Calculated properties

HfSiO4 (I41/amd) by G0W0 with spin-orbit coupling => calculated band gap 8.2 eV; vs experiment: HfSiO4 (amorphous): band gap 6.0 eV